[PBEsol+DMFT] CuNi in No. 141, (001) slab, 8.7 Å thick layer: long-time d-shell moment in the paramagnet (maximum over sites) = 0.700 μB, largest instantaneous d-shell magnetic moment = 1.019 μB, quasiparticle mass enhancement = 4.235
[r²SCAN+U] CoLaO6PbSb in No. 7: Co-projected spin moment magnitude from a calculation with spin-orbit coupling = 2.62 μB
[DFT-r2SCAN] UNi2B2C in I4/mmm, (112) surface, ending in B over UNi2C: surface energy σ = 1.85 J m⁻²
[r²SCAN+rVV10 with HSE06 band edges] PbTi3O7(001)/CaSc2O4(100): VBO (film relative to the substrate) = 0.353 eV, CBO (film relative to the substrate) = -1.56 eV
[MACE-MPA-0 (machine-learned potential)] BaO6SnSrTi in No. 216: Debye temperature (elastic) = 547.8 K
[DFT-r2SCAN] La3MnAlS7 in P63: average on-site harmonic force constant for lanthanum = 111 N/m, average on-site harmonic force constant for manganese = 73 N/m, average on-site harmonic force constant for aluminum = 215 N/m, average on-site harmonic force constant for sulfur = 109 N/m
[DFT-r2SCAN] NNd3S3 in No. 62: 11 component of the elastic stiffness tensor in Voigt notation = 85.0 GPa, 12 component of the elastic stiffness tensor in Voigt notation = 50.1 GPa, 13 component of the elastic stiffness tensor in Voigt notation = 29.5 GPa, 22 component of the elastic stiffness tensor in Voigt notation = 143 GPa, 23 component of the elastic stiffness tensor in Voigt notation = 49.8 GPa, 33 component of the elastic stiffness tensor in Voigt notation = 87.0 GPa
[DFT-r2SCAN] Ag5La6Rh in No. 65: mean Bader basin volume V_Bader of La = 24.2 Å³, mean Bader basin volume V_Bader of Rh = 29.8 Å³, mean Bader basin volume V_Bader of Ag = 29.3 Å³
[SG4] tantalum dioxide (TaO2) in No. 14, (001) slab, 7.6 Å thick layer: work function = 4.24 eV
[DFT-r2SCAN] alpha-SrCN2 in Pnma: Fröhlich α (electrons) = 2.82, electron polaron stabilization energy = 137 meV, electron polaron effective mass = 1.2 m_e, hole Fröhlich coupling constant = 4.63, h⁺ polaron binding energy = 229 meV, mean polar LO phonon energy = 47 meV
[DFT-r2SCAN] FePtSb2Te2 in No. 4: average volume per atom = 21.8 Å³/atom
[r²SCAN+rVV10] AsInSe3 in No. 36: hole eff. mass (a direction) = 0.33 m_e, mh* (∥ c) = 0.59 m_e, m*h,b = 3.1 m_e